WMo6 in I4/mmm by r²SCAN => Fermi-level density of states g(EF) in the presence of SOC 0.55 per eV per atom
BiFeTaO6 in P42nm by r²SCAN+U => Fermi-level density of states g(EF) in the presence of SOC 0.07 per eV per atom
FeAuSb6 in C2/m by r²SCAN+rVV10 => Fermi-level density of states g(EF) in the presence of SOC 0.38 per eV per atom
tetragonal lanthanum scandium bismuth antimonide La2Sc2BiSb in I4mm by r²SCAN+rVV10 => Fermi-level density of states g(EF) in the presence of SOC 0.65 per eV per atom
monoclinic silver lead iridium chloride Ag2PbIrCl8 in P2/m by r²SCAN+rVV10 => Fermi-level density of states g(EF) in the presence of SOC 0.52 per eV per atom
tetragonal intermetallic TaMn2Al5 in I4/mmm by r²SCAN => Fermi-level density of states g(EF) in the presence of SOC 0.48 per eV per atom, atomization energy per atom with SOC 4.30 eV atom⁻¹
orthorhombic hafnium aluminum silicide HfAlSi in Cmcm by r²SCAN => Fermi-level density of states g(EF) in the presence of SOC 0.41 per eV per atom, atomization energy per atom with SOC 5.24 eV atom⁻¹
monoclinic indium iridium oxide InIrO4 in P21/c by r²SCAN => Fermi-level density of states g(EF) in the presence of SOC 0.16 per eV per atom
tetragonal intermetallic TiTaMnRu in P4mm by r²SCAN => Fermi-level density of states g(EF) in the presence of SOC 0.20 per eV per atom, atomization energy per atom with SOC 5.82 eV atom⁻¹
Ca2AuGa12 in P4/mmm by r²SCAN => Fermi-level density of states g(EF) in the presence of SOC 0.18 per eV per atom
monoclinic barium lanthanum indium antimonide Ba2LaIn2Sb4 in C2/m by r²SCAN+rVV10 => Fermi-level density of states g(EF) in the presence of SOC 0.38 per eV per atom
orthorhombic calcium rhodium iridium germanide Ca2RhIrGe2 in Ibam by r²SCAN => Fermi-level density of states g(EF) in the presence of SOC 0.48 per eV per atom
trigonal rubidium thallium cadmium fluoride Rb3TlCd2F9 in P-3m1 by r²SCAN => Fermi-level density of states g(EF) in the presence of SOC 0.18 per eV per atom
Mn2Au3 in I4/mmm by r²SCAN => Fermi-level density of states g(EF) in the presence of SOC 0.27 per eV per atom
hexagonal intermetallic Ca5FePb3 in P63/mcm by r²SCAN => Fermi-level density of states g(EF) in the presence of SOC 0.55 per eV per atom
trigonal manganese chromium telluride Mn3CrTe4 in P-3m1 by r²SCAN => Fermi-level density of states g(EF) in the presence of SOC 0.51 per eV per atom
tetragonal intermetallic WPt6In in P4/mmm by r²SCAN => Fermi-level density of states g(EF) in the presence of SOC 0.57 per eV per atom
Ba4BiOTe in Cmcm by r²SCAN+rVV10 => Fermi-level density of states g(EF) in the presence of SOC 0.67 per eV per atom
hexagonal thorium nickel hydride ThNi2H2 in P6/mmm by r²SCAN => Fermi-level density of states g(EF) in the presence of SOC 0.46 per eV per atom
monoclinic intermetallic Ag3Au4Al2 in C2/m by r²SCAN => Fermi-level density of states g(EF) in the presence of SOC 0.25 per eV per atom
monoclinic sodium chromium vanadium telluride Na3Cr2VTe6 in C2/m by r²SCAN+rVV10 => Fermi-level density of states g(EF) in the presence of SOC 0.30 per eV per atom
trigonal MnSbTe in P3m1 by r²SCAN+rVV10 => Fermi-level density of states g(EF) in the presence of SOC 0.42 per eV per atom
hexagonal hafnium zirconium boride Hf2ZrB6 in P6/mmm by r²SCAN => Fermi-level density of states g(EF) in the presence of SOC 0.09 per eV per atom, atomization energy per atom with SOC 7.15 eV atom⁻¹
PuNiC2 in Amm2 by r²SCAN => Fermi-level density of states g(EF) in the presence of SOC 0.66 per eV per atom